Task: estimate the DFT-PBE result for Ru8SiGe3 in P-6m2 (remark: another spin order may be lower).
Answer: magnetic moment per formula unit 3.28 μB

Q: What does r²SCAN+rVV10 give for Ge3MoSe6 in P-1?
A: The magnetic moment is 0.00 μB per formula unit.

Task: estimate the DFT-r2SCAN result for LaMg3Sb5Se6S6 in Cm.
Answer: magnetic moment 0.00 μB/formula unit

Task: estimate the TPSS result for PdNi2 in P-3m1.
Answer: total spin moment per formula unit 1.69 μB

Task: estimate the optB88-vdW result for Pb2In2Te3 in R-3m.
Answer: net magnetic moment 0.00 μB per formula unit

Q: What does DFT-r2SCAN give for Na3Rh3PuS8 in R-3m?
A: The magnetic moment is 0.00 μB/formula unit.

Q: What does r²SCAN+D3(BJ) give for NbReS3Se in P3m1 (remark: another spin order may be lower)?
A: The total magnetic moment is 0.73 μB per formula unit.

Q: What does r²SCAN+U give for CsFeMo2O8 in P-3m1 (remark: the magnetic order is undecided)?
A: The total spin moment is 0.00 μB/formula unit.

Task: estimate the DFT-r2SCAN result for MnCu3 in P4/mmm (remark: not the ground state).
Answer: magnetic moment 3.97 μB/formula unit

Q: What does WC give for MoMnFeZn in F-43m (remark: another spin order may be lower)?
A: The magnetic moment is 0.90 μB/formula unit.

Q: What does DFT-r2SCAN give for cadmium perrhenate (CdRe2O8) in P-3m1?
A: The total moment μ_tot is 0.00 μB per formula unit.

Q: What does LDA (VWN) give for GdPtBi in P4_2/mmc (remark: another spin order may be lower)?
A: The magnetic moment is 7.08 μB per formula unit.

Q: What does vdW-DF-cx give for MgCr2O4 in Cmcm (remark: in its own antiferromagnetic order)?
A: The net magnetisation per formula unit is 0.00 μB.

Task: estimate the DFT-r2SCAN result for Cu3RuO4 in P2/m.
Answer: total spin moment 1.00 μB per formula unit

Q: What does DFT-r2SCAN give for sodium thioarsenate (Na3AsS4) in P-42_1c?
A: The net moment is 0.00 μB/formula unit.

Q: What does DFT-r2SCAN give for GaHf2O4 in Pmn21?
A: The total magnetic moment is 0.00 μB per formula unit.

Q: What does r²SCAN+rVV10 give for HfSnSeS2 in Pnma?
A: The total magnetic moment is 0.00 μB per formula unit.

Task: estimate the DFT-PBE result for NiHfO3 in R3c.
Answer: total spin moment 0.00 μB/formula unit

Q: What does DFT-r2SCAN give for Zr4TiN4 in C2/m?
A: The total magnetic moment is 0.00 μB/formula unit.

Q: What does DFT-r2SCAN give for Ti2CS2 in P-3m1?
A: The total magnetic moment is 0.00 μB per formula unit.

Q: What does DFT-PBE give for antiperovskite lithium oxychloride?
A: The magnetic moment per formula unit is 0.00 μB.

Task: estimate the r²SCAN+rVV10 result for BeSbF5 in P1.
Answer: magnetic moment 0.00 μB per formula unit

Q: What does DFT (LDA) give for iron ditelluride (FeTe2) in P-3m1 (remark: not the ground state)?
A: The magnetic moment is 1.11 μB per formula unit.

Task: estimate the DFT-HSE06 result for CaFe2Si2 in I4/mmm (remark: other calculations of this phase find no net moment).
Answer: magnetic moment per formula unit 2.31 μB